With DFT (r2SCAN), we obtain for Nb2Ni2Sn in Cmmm, No. 65 a density of states at the Fermi energy of 0.58 per eV per atom.
Calculations on V2CuAl in P4/mmm, No. 123 with DFT (r2SCAN) yield a vanadium 3d density of states at the Fermi energy per eV per vanadium atom of 0.65, a copper 3d density of states at the Fermi energy per eV per copper atom of 0.096 and an aluminum 3p density of states at the Fermi energy per eV per aluminum atom of 0.17.